Calculated properties

When BeSiN2 in Pmc21 is calculated with r²SCAN, the self-trapping energy of the hole polaron is 0.14 eV and the STH level depth is 0.91 eV.

When K2LiTaO4 in #82 is calculated with r²SCAN, the Vzz(Li) is 0.167 ×10²¹ V/m², the η of the EFG at Li is 0.00, the Li quadrupolar coupling magnitude is 0.161 MHz, the Li NQR frequency ν_NQR (highest line) is 0.081 MHz, the Vzz(Ta) is 9.04 ×10²¹ V/m² and the η of the EFG at Ta is 0.00.

We ran HSE on Cu5PdNi2 in I4/mmm and found that its average DOS within approximately ±0.2 eV of the Fermi level is 0.309 states/eV per atom, its modulus of rigidity (Hill average) is 54.58 GPa, its Hill Young's modulus EH is 146.3 GPa, its elastic stiffness c11 is 197.0 GPa, its elastic stiffness c12 is 125.5 GPa and its elastic stiffness c13 is 135.8 GPa.

When V11MnGa6N6 in P31m is calculated with r²SCAN, the atomic volume is 11.7 Å³/atom.